SrY₂GeN₄ (Cmcm, no. 63), mobile holes (h⁺)
functional: HSE06 + SOC
peak τ-scaled power factor σS²/τ at 300 K: 22 ×10¹⁰ W/(m K² s)
peak τ-scaled power factor σS²/τ at 600 K: 39 ×10¹⁰ W/(m K² s)
peak τ-scaled power factor σS²/τ at 900 K: 51 ×10¹⁰ W/(m K² s)

Bi₂O₂S (I4/mmm, no. 139), n-type carriers
functional: HSE06 + SOC
peak τ-scaled power factor σS²/τ at 300 K under the constraint abs(S) ≥ 100 μV K⁻¹: 2.1 ×10¹⁰ W/(m K² s)
peak τ-scaled power factor σS²/τ at 600 K under the constraint abs(S) ≥ 100 μV K⁻¹: 6.2 ×10¹⁰ W/(m K² s)
peak τ-scaled power factor σS²/τ at 900 K under the constraint abs(S) ≥ 100 μV K⁻¹: 23 ×10¹⁰ W/(m K² s)